Task: estimate the PBEsol result for hexagonal CrMo3C2N2 (space group No. 187).
Answer: unit cell volume 76.24 Å³ and number of formula units Z 1

Q: What does r2SCAN give for triclinic K4PoO4 (space group No. 2)?
A: The cell volume (Z = 2) is 382.5 Å³.

Q: What does r2SCAN give for rhombohedral Ba4Sr3CaTe8 (barium strontium calcium telluride) (space group No. 166)?
A: The unit cell volume (hexagonal axes) is 1927 Å³ and the number of formula units Z is 3.

Task: estimate the SevenNet-l3i5 (machine-learned potential) result for tetragonal Ta8CP3 (space group No. 89).
Answer: unit-cell volume (Z = 1) 181.7 Å³

Task: estimate the r2SCAN result for TiSiC2 (space group R3m).
Answer: cell volume (hexagonal axes, 12 atoms) 150.2 Å³ and volume per atom 12.52 Å³

Q: What does PET-OMat-S+D3(BJ) (machine-learned potential) give for monoclinic Sc4S2TeSeCl4 (space group No. 8)?
A: The volume of the unit cell is 582.0 Å³, the number of formula units Z is 2 and the volume per atom is 24.25 Å³.

Q: What does PBEsol give for rhombohedral YSc2GaN4 (yttrium scandium gallium nitride) (space group No. 160)?
A: The unit cell volume (hexagonal axes, 24 atoms) is 275.9 Å³.

Q: What does PET-OMat-S (machine-learned potential) give for orthorhombic Sc3InTi2Zn2N2 (space group No. 69)?
A: The cell volume is 655.7 Å³, the number of atoms in the cell is 40 and the volume per atom is 16.39 Å³.

Q: What does r2SCAN give for tetragonal HfSnO4 (hafnium tin oxide) (space group No. 113)?
A: The volume of the unit cell is 148.3 Å³, the number of formula units Z is 2 and the volume per atom is 12.36 Å³.

Task: estimate the PBEsol result for hexagonal ZnTe (space group No. 186).
Answer: volume of the conventional unit cell (Z = 2) 111.8 Å³

Task: estimate the r2SCAN+rVV10 result for monoclinic Li2BeSnSe4 (lithium beryllium tin selenide) (space group No. 7).
Answer: unit cell volume 364.8 Å³, number of atoms in the cell 16 and volume per atom 22.80 Å³

Task: estimate the r2SCAN result for Ga2Ge2O7 (space group C2/c).
Answer: unit cell volume (44 atoms) 531.8 Å³